Computed values

Compound  Symmetry  Method  Unit cell volume [Å³]  Number of atoms in the cell
Ru2IrSi3  P4/mmm, no. 123  DFT (PBEsol)  75.73  6